DFT results

rubidium calcium chloride (Rb$_6$CaCl$_8$) (space group R-3)
functional: r2SCAN+rVV10
electron band mass: 0.48 m₀

MgCuGaTe3 (space group Cm)
functional: DFT (LDA)
mean atomic volume: 28 Å3/atom

Sr$_2$CdO$_2$ClBr (space group I4mm)
functional: DFT (PBEsol)
lowest ω$_{opt}$(Γ) (< 0 if imaginary): 51.72 cm-1
average ε$_∞$: 4.072
n$_∞$ (orientational average): 2.018
double refraction (n$_e$ − n$_o$): -0.001

indium sulfide (In$_2$S) (space group R-3m)
functional: LAK
remark: doubtful: it includes the strain energy of another functional's geometry
ΔE$_f$: -0.4 eV/atom